[PET-OMAD-S (machine-learned potential)] Sc3In2AlN6 (space group P3m1, #156): cell volume = 133.7 Å³, number of formula units Z = 1
[HSEsol] Rb2LuScCl6 (space group P-3m1): cell volume = 276.6 Å³, number of formula units Z = 1
[r²SCAN+rVV10] LiMgAsO4 (space group Pnma, #62): cell volume (Z = 4) = 297.9 Å³, volume per atom = 10.64 Å³
[PET-OMat-S (machine-learned potential)] CePdP (space group P63/mmc): cell volume (6 atoms) = 120.7 Å³, volume per atom = 20.11 Å³
[DFT-r2SCAN] Hg4Nb3S6 (space group P-62m, #189): cell volume (Z = 1) = 268.2 Å³, volume per atom = 20.63 Å³
[PET-MAD-S 1.6 (machine-learned potential)] Mg2CdZnS3Te (space group Pm, #6): cell volume = 198.7 Å³, number of formula units Z = 1, volume per atom = 24.84 Å³
[DFT-r2SCAN] Sc2InAl2N5 (space group I4mm, #107): cell volume = 211.6 Å³, number of formula units Z = 2
[PET-OMAD-S+D3(BJ) (machine-learned potential)] SrMg2N2 (space group P-3m1): cell volume = 68.83 Å³, number of atoms in the cell = 5